DFT results

With DFT (PBEsol), we obtain for CaUSi4 [I-4m2] (1 + 1 superlattice) an E_form of -0.32 eV per atom. With r2SCAN meta-GGA, we obtain for Mn5Fe4Sb2Se5 [I4/mmm] an E_form of -0.49 eV per atom.